First-principles data

Q: What does r2SCAN with HSE06's shift give for glassy GeTeSe (atomic ratio Ge:Te:Se = 37:8:55) (remark: a learned potential made the glass)?
A: The refractive index at 1550 nm is 2.927.